* monoclinic Mo2Pt5Rh5 [C2/m]: r2SCAN average QTAIM atomic volume of Mo 12.1 Å^3, average QTAIM atomic volume of Rh 14.0 Å^3, average QTAIM atomic volume of Pt 16.2 Å^3
* La4AuGa12 [Im-3m]: r2SCAN average QTAIM atomic volume of La 22.0 Å^3, average QTAIM atomic volume of Au 26.7 Å^3, average QTAIM atomic volume of Ga 20.1 Å^3
* trigonal Cl6Cr2Rb [P-31m]: r2SCAN+U+rVV10 average QTAIM atomic volume of Rb 28.5 Å^3, average QTAIM atomic volume of Cr 10.1 Å^3, average QTAIM atomic volume of Cl 30.2 Å^3
* Ca3Ir2Zn9 [Immm]: r2SCAN average QTAIM atomic volume of Ca 13.5 Å^3, average QTAIM atomic volume of Ir 23.8 Å^3, average QTAIM atomic volume of Zn 17.8 Å^3
* tetragonal GeLa5S4 [I4/m]: r2SCAN+rVV10 average QTAIM atomic volume of La 22.9 Å^3, average QTAIM atomic volume of Ge 34.3 Å^3, average QTAIM atomic volume of S 28.8 Å^3
* hexagonal O9Si3SnSr [P-6c2]: r2SCAN average QTAIM atomic volume of Sr 19.2 Å^3, average QTAIM atomic volume of Sn 9.6 Å^3, average QTAIM atomic volume of Si 2.8 Å^3, average QTAIM atomic volume of O 16.4 Å^3
* tetragonal AgBr7Cs2 [I4/mmm]: r2SCAN+rVV10 average QTAIM atomic volume of Cs 40.6 Å^3, average QTAIM atomic volume of Ag 17.2 Å^3, average QTAIM atomic volume of Br 35.0 Å^3
* monoclinic Cu5Nd5O13 [P2/m]: r2SCAN average QTAIM atomic volume of Nd 15.7 Å^3, average QTAIM atomic volume of Cu 8.8 Å^3, average QTAIM atomic volume of O 11.3 Å^3
* tetragonal AcBaCrO4 [I4mm]: r2SCAN+U average QTAIM atomic volume of Ba 21.7 Å^3, average QTAIM atomic volume of Cr 7.6 Å^3, average QTAIM atomic volume of Ac 21.2 Å^3, average QTAIM atomic volume of O 13.0 Å^3
* tetragonal AgMg2Se4Sn [I-42m]: r2SCAN+rVV10 average QTAIM atomic volume of Ag 24.2 Å^3, average QTAIM atomic volume of Mg 6.9 Å^3, average QTAIM atomic volume of Sn 25.8 Å^3, average QTAIM atomic volume of Se 39.6 Å^3
* AuCu3-type Pd3Y: r2SCAN average QTAIM atomic volume of Y 13.2 Å^3, average QTAIM atomic volume of Pd 18.5 Å^3
* monoclinic NpPuRb2S4 [P2/m]: r2SCAN+rVV10 average QTAIM atomic volume of Rb 27.8 Å^3, average QTAIM atomic volume of Np 21.3 Å^3, average QTAIM atomic volume of Pu 21.0 Å^3, average QTAIM atomic volume of S 32.5 Å^3